Formula	Functional	Remark	Specific heat capacity in the harmonic approximation at 100 K [J/(g K)]	Specific heat capacity in the harmonic approximation at 150 K [J/(g K)]	Specific heat capacity in the harmonic approximation at 200 K [J/(g K)]	Specific heat capacity in the harmonic approximation at 250 K [J/(g K)]	Specific heat capacity in the harmonic approximation at 300 K [J/(g K)]	Specific heat capacity in the harmonic approximation at 400 K [J/(g K)]
a-SiO2-P2O5-Al2O3 (molar ratio 75.8:15.5:8.7)	r2SCAN+rVV10	a learned potential made the glass; the cells have voids	0.264	0.412	0.539	0.645	0.735	0.872